Task: estimate the r²SCAN result for Nd2O2CN2 [No. 164].
Answer: phonon thermal conductivity κph in the direction where it is highest, from the Boltzmann equation with r2SCAN at 300 K 10.81 W/m-K

Q: What does r²SCAN give for InZnBiCs4Te3 [No. 28] (temperature: 300)?
A: The phonon thermal conductivity κph in the direction where it is highest, from the Boltzmann equation with r2SCAN at 300 K is 0.66 W/m-K, the directionally averaged lattice thermal conductivity κl at 300 K for a monoisotopic composition (Peierls–Boltzmann equation, r2SCAN) is 0.40 W/m-K, the Γ_4ph/Γ_total of heat-carrying phonons at 300 K (r2SCAN, BTE) is 10.3 %, the phonon MFP at 50% of cumulative κL at 300 K from the Boltzmann transport equation with r2SCAN is 14.9 nm, the lattice thermal conductivity along the a axis at 300 K from the Boltzmann transport equation with r2SCAN is 0.66 W/m-K and the lattice thermal conductivity along the b axis at 300 K (BTE, r2SCAN) is 0.24 W/m-K.